{"compound": "HfZrCN(11-20) slab", "space_group": "#156", "system": "t_film = 9.6 Å", "method": "optB88-vdW", "density of states N(E) averaged over approximately EF ± 0.2 eV [states/eV per atom]": 0.437}
{"compound": "TiSi2GeO8", "space_group": "P-1", "system": "at 8 GPa", "method": "GW (G0W0@PBEsol)", "calculated minimum vertical band gap [eV]": 4.009}
{"compound": "SiP₂O₇", "space_group": "#176", "method": "r2SCAN", "remark": "without LO-TO splitting", "highest phonon wavenumber at q = 0 (without LO–TO splitting) [cm^-1]": 1290, "measured": "SiP2O7 (cubic, Pa-3): highest zone-centre phonon 1234 cm⁻¹ (polycrystal, Ag mode, Raman spectroscopy)"}
{"compound": "BaSrHfTiO₆", "space_group": "#216", "method": "PBE", "ε∞ (isotropic average)": 5.340}